First-principles data

Q: What does DFT (r2SCAN) give for SrMg2Pt2 [I4/mmm]?
A: The average C_abs/V of a small sphere in water (λ = 700–1350 nm) is 8.0 μm² per μm³ and the average C_abs/V of a small sphere in water (λ = 400–700 nm) is 19.8 μm² per μm³.

Q: What does DFT (r2SCAN) give for CaAs9 [R-3m]?
A: The average C_abs/V of a small sphere in water (λ = 700–1350 nm) is 1.3 μm² per μm³ and the average C_abs/V of a small sphere in water (λ = 400–700 nm) is 3.2 μm² per μm³.